Simulation summary

formula & space group & theory & result \\
\hline
hcp magnesium metal & - & EAM (force field) & unit cell volume (2 atoms) 45.56 Å³ \\
FeVO4 & Cmmm & PET-OMat-S (machine-learned potential) & unit cell volume 125.9 Å³; number of formula units Z 2; volume per atom 10.49 Å³ \\
tetragonal CoPtAs & P4/nmm, #129 & r²SCAN & unit cell volume (6 atoms) 82.62 Å³; volume per atom 13.77 Å³ \\
CaLa4ON4 & Imm2 & HSE06 & unit cell volume (20 atoms) 356.8 Å³ \\